Calculated properties

Crystal, Symmetry, Functional, Result
orthorhombic Cd1 Cs1 Ho1 Te3, "Cmcm, no. 63", r2SCAN+rVV10, volume of the conventional unit cell (24 atoms) 882.2 Å³; volume per atom 36.76 Å³
orthorhombic B3 Ni1 Ti1 W2, "Cmcm, no. 63", r2SCAN+rVV10, unit-cell volume (Z = 4) 284.2 Å³; volume per atom 10.15 Å³